Compound  Space group  Functional  Result
SrCaTl16  P4/mmm  r2SCAN  volume of the conventional unit cell 533.5 Å³; number of formula units Z 1; volume per atom 29.64 Å³
NaLaZr$_{2}$O$_{6}$  Imm2, no. 44  PBEsol  volume of the conventional unit cell 267.2 Å³; number of formula units Z 2